DFT results

According to DFT-HSE06, Sr3Al2As3P (C2) (-1.2% axial strain in the [100] direction) has a largest As–ligand distance in the first coordination shell of 2.527 angstrom and an average lateral strain of 0.323 %.